Within r2SCAN, Ca2BeSi3N6 in P1 is found to have an average volume per atom of 10.8 A^3/atom.
Li5VO4F in Cm was studied in r2SCAN, where its ΔH<sub>f</sub> equals -2.45 eV/atom.
Within r2SCAN, RbLuHgF<sub>6</sub> (rubidium lutetium mercury fluoride) in #174 is found to have a net magnetic moment μ of 0.00 μB/atom.
Cu<sub>2</sub>O (copper oxide) in #224 was studied in RPBE, where its hole eff. mass (directional harmonic avg.) equals 0.363 mₑ. Experimentally, Cu2O (Pn-3m) has a hole mass of 0.58 m_e (cyclotron resonance).